Ag4Zn2Ge (space group Cmmm, orthorhombic); HSE03; cell volume V 248.8 Å³; number of formula units Z 2
BaCaPd2Al4 (space group Amm2, orthorhombic); r2SCAN+SOC; unit cell volume 361.5 Å³; number of formula units Z 2
Ba5SrAs4 (space group Immm); r2SCAN+rVV10; unit cell volume 818.0 Å³; number of atoms in the cell 20
Ta5W (space group Cmmm, orthorhombic); DFT (PBEsol); cell volume V (Z = 2) 207.3 Å³; volume per atom 17.27 Å³
Rb2SnBr2Cl4 (space group I4/mmm, tetragonal); OFR2; conventional cell volume (18 atoms) 529.3 Å³
lithium zinc thiophosphate (space group I-4, tetragonal); r2SCAN meta-GGA; unit cell volume (Z = 2) 298.9 Å³; volume per atom 21.35 Å³
MgAg6Ga5 (space group C2/m, monoclinic); r2SCAN meta-GGA; cell volume (Z = 2) 410.9 Å³
rock-salt ZrN (space group Fm-3m); DFT-LDA; unit-cell volume (8 atoms) 93.02 Å³
BaAg2Ge2 (space group I4/mmm, tetragonal); DFT (PBEsol); unit cell volume (10 atoms) 221.2 Å³
cotunnite HfO2 (space group Pnma); r2SCAN meta-GGA; unit cell volume 117.3 Å³; number of formula units Z 4
Mn5N3 (space group I4/mmm); r2SCAN meta-GGA; conventional cell volume (Z = 2) 173.3 Å³; volume per atom 10.83 Å³
NbCo3Ge2 (space group P6_3/mmc, hexagonal); SOGGA; conventional cell volume (Z = 2) 146.9 Å³
zinc-blende tin carbide; PET-OMat-S (machine-learned potential); unit cell volume 131.2 Å³; number of atoms in the cell 8
CaNi2GaSi (space group I4mm); DFT (PBEsol); unit cell volume (10 atoms) 156.1 Å³
Pt4BSi (space group C2/m, monoclinic); DFT (PBEsol); unit cell volume 168.1 Å³; number of atoms in the cell 12
NbNi4Sn (space group F-43m); PET-OMat-S (machine-learned potential); unit cell volume 319.1 Å³; number of formula units Z 4
Y8Ir6CuAu (space group I4/mmm, tetragonal); r2SCAN meta-GGA; conventional cell volume (32 atoms) 656.2 Å³
Ni8Ti7TaO24 (space group R3, rhombohedral); r2SCAN meta-GGA; cell volume V (hexagonal axes) 1217 Å³; number of formula units Z 3
In8GaSi (space group P1, triclinic); HISS; cell volume 247.0 Å³; number of atoms in the cell 10
KMnTe2 (space group I-4m2, tetragonal); r2SCAN meta-GGA; volume of the unit cell (8 atoms) 269.2 Å³
Sr8PdAu2 (space group C2/m, monoclinic); r2SCAN meta-GGA; cell volume V (22 atoms) 929.3 Å³
Hf6RuSb2 (space group P-62m, hexagonal); r2SCAN meta-GGA; cell volume (9 atoms) 188.8 Å³
BaHgO2 (space group I4/mcm); r2SCAN meta-GGA; unit-cell volume (16 atoms) 299.5 Å³
ordered SnS1.5Se0.5 (space group R-3m, rhombohedral); DFT (PBEsol); unit-cell volume (hexagonal axes) 862.2 Å³; number of atoms in the cell 36